We ran DFT (r2SCAN) on tetragonal Ba<sub>2</sub>Cu<sub>2</sub>Sr in P4/mbm, no. 127 and found that its elastic tensor component C<sub>11</sub> is 26.5 GPa, its elastic tensor component C<sub>12</sub> is 14.0 GPa, its elastic tensor component C<sub>13</sub> is 14.4 GPa, its elastic tensor component C<sub>33</sub> is 33.9 GPa, its elastic tensor component C<sub>44</sub> is 12.5 GPa and its elastic tensor component C<sub>66</sub> is 10.9 GPa.
We ran r²SCAN+rVV10 on rhombohedral La<sub>2</sub>MgN in R3m, no. 160 and found that its elastic tensor component C<sub>11</sub> is 77.6 GPa, its elastic tensor component C<sub>12</sub> is 31.8 GPa, its elastic tensor component C<sub>13</sub> is 24.6 GPa, its elastic tensor component C<sub>33</sub> is 81.3 GPa, its elastic tensor component C<sub>44</sub> is 18.5 GPa and its elastic tensor component C<sub>14</sub> is -1.8 GPa.
When BaAg2GeAs in I4mm is calculated with DFT (r2SCAN), the elastic tensor component C<sub>11</sub> is 106 GPa, the elastic tensor component C<sub>12</sub> is 32.5 GPa, the elastic tensor component C<sub>13</sub> is 44.5 GPa, the elastic tensor component C<sub>33</sub> is 93.8 GPa, the elastic tensor component C<sub>44</sub> is 39.0 GPa and the elastic tensor component C<sub>66</sub> is 27.1 GPa.
When orthorhombic Al<sub>3</sub>Cu<sub>2</sub>NiSc<sub>2</sub>Ti in Amm2, no. 38 is calculated with DFT (r2SCAN), the elastic tensor component C<sub>11</sub> is 122 GPa, the elastic tensor component C<sub>12</sub> is 111 GPa, the elastic tensor component C<sub>13</sub> is 106 GPa, the elastic tensor component C<sub>22</sub> is 192 GPa, the elastic tensor component C<sub>23</sub> is 57.1 GPa and the elastic tensor component C<sub>33</sub> is 208 GPa.
When monoclinic GePtS<sub>4</sub> in C2/m, no. 12 is calculated with r²SCAN+rVV10, the elastic tensor component C<sub>46</sub> is -8.5 GPa.
We ran DFT (r2SCAN) on tetragonal BaMg<sub>4</sub>Zn<sub>4</sub> in P4<sub>2</sub>/nmc, no. 137 and found that its elastic tensor component C<sub>11</sub> is 53.0 GPa, its elastic tensor component C<sub>12</sub> is 46.0 GPa, its elastic tensor component C<sub>13</sub> is 20.2 GPa, its elastic tensor component C<sub>33</sub> is 86.3 GPa and its elastic tensor component C<sub>66</sub> is 33.8 GPa.
When tetragonal BiNbTi<sub>2</sub> in P4/mmm, no. 123 is calculated with DFT (r2SCAN), the elastic tensor component C<sub>11</sub> is 201 GPa, the elastic tensor component C<sub>12</sub> is 94.3 GPa, the elastic tensor component C<sub>13</sub> is 75.2 GPa, the elastic tensor component C<sub>33</sub> is 240 GPa, the elastic tensor component C<sub>44</sub> is 60.9 GPa and the elastic tensor component C<sub>66</sub> is 61.3 GPa.
We ran DFT (r2SCAN) on hexagonal Mg<sub>2</sub>Sc in P6/mmm, no. 191 and found that its elastic tensor component C<sub>11</sub> is 102 GPa, its elastic tensor component C<sub>12</sub> is 24.5 GPa, its elastic tensor component C<sub>13</sub> is 19.7 GPa, its elastic tensor component C<sub>33</sub> is 90.6 GPa and its elastic tensor component C<sub>44</sub> is 18.1 GPa.
We ran DFT (r2SCAN) on rhombohedral Ir<sub>3</sub>La<sub>2</sub>Ni in R-3m, no. 166 and found that its elastic tensor component C<sub>11</sub> is 261 GPa, its elastic tensor component C<sub>12</sub> is 130 GPa, its elastic tensor component C<sub>13</sub> is 118 GPa, its elastic tensor component C<sub>33</sub> is 250 GPa, its elastic tensor component C<sub>44</sub> is 43.7 GPa and its elastic tensor component C<sub>14</sub> is 9.6 GPa.
When PdBr2 in C2/c is calculated with r²SCAN+rVV10, the elastic tensor component C<sub>11</sub> is 30.8 GPa, the elastic tensor component C<sub>12</sub> is 6.5 GPa, the elastic tensor component C<sub>13</sub> is 10.5 GPa, the elastic tensor component C<sub>22</sub> is 22.9 GPa, the elastic tensor component C<sub>23</sub> is 12.0 GPa and the elastic tensor component C<sub>33</sub> is 43.6 GPa.
We ran DFT (r2SCAN) on orthorhombic AlCo<sub>5</sub> in Cmmm, no. 65 and found that its elastic tensor component C<sub>11</sub> is 239 GPa, its elastic tensor component C<sub>12</sub> is 176 GPa, its elastic tensor component C<sub>13</sub> is 150 GPa, its elastic tensor component C<sub>22</sub> is 214 GPa, its elastic tensor component C<sub>23</sub> is 168 GPa and its elastic tensor component C<sub>33</sub> is 243 GPa.
When hexagonal Al<sub>3</sub>C<sub>3</sub>Sc in P6<sub>3</sub>/mmc, no. 194 is calculated with DFT (r2SCAN), the elastic tensor component C<sub>11</sub> is 395 GPa, the elastic tensor component C<sub>12</sub> is 105 GPa, the elastic tensor component C<sub>13</sub> is 69.1 GPa, the elastic tensor component C<sub>33</sub> is 332 GPa and the elastic tensor component C<sub>44</sub> is 159 GPa.
We ran DFT (r2SCAN) on Li3Sr2NbN4 in Pnnm and found that its elastic tensor component C<sub>11</sub> is 180 GPa, its elastic tensor component C<sub>12</sub> is 52.3 GPa, its elastic tensor component C<sub>13</sub> is 67.0 GPa, its elastic tensor component C<sub>22</sub> is 169 GPa, its elastic tensor component C<sub>23</sub> is 45.4 GPa and its elastic tensor component C<sub>33</sub> is 151 GPa.
We ran DFT (r2SCAN) on monoclinic SnSO<sub>4</sub> (stannous sulfate) in P2<sub>1</sub>/c, no. 14 and found that its elastic tensor component C<sub>11</sub> is 77.0 GPa, its elastic tensor component C<sub>12</sub> is 11.1 GPa, its elastic tensor component C<sub>13</sub> is 24.9 GPa, its elastic tensor component C<sub>22</sub> is 22.7 GPa, its elastic tensor component C<sub>23</sub> is -5.5 GPa and its elastic tensor component C<sub>33</sub> is 40.6 GPa.
We ran DFT (r2SCAN) on Y2CuSi in Amm2 and found that its elastic tensor component C<sub>11</sub> is 141 GPa, its elastic tensor component C<sub>12</sub> is 54.6 GPa, its elastic tensor component C<sub>13</sub> is 50.9 GPa, its elastic tensor component C<sub>22</sub> is 127 GPa, its elastic tensor component C<sub>23</sub> is 47.0 GPa and its elastic tensor component C<sub>33</sub> is 126 GPa.
We ran DFT (r2SCAN) on orthorhombic GaHfTa in Fmmm, no. 69 and found that its elastic tensor component C<sub>44</sub> is 85.9 GPa, its elastic tensor component C<sub>55</sub> is 140 GPa and its elastic tensor component C<sub>66</sub> is 131 GPa.